First-principles data

Task: estimate the SevenNet-l3i5 (machine-learned potential) result for V2WTi2 in R-3m.
Answer: cell volume (hexagonal axes, Z = 3) 228.8 Å³

Task: estimate the r²SCAN result for Cs2SnTe5 in I4/mcm.
Answer: cell volume 1326 Å³ and number of formula units Z 4

Task: estimate the PET-OMat-S (machine-learned potential) result for La$_2$CuVO$_6$ in P4/mmm.
Answer: cell volume 120.7 Å³, number of formula units Z 1 and volume per atom 12.07 Å³

Q: What does r2SCAN+rVV10 give for YTeBr in Pmmn?
A: The cell volume is 207.9 Å³, the number of atoms in the cell is 6 and the volume per atom is 34.65 Å³.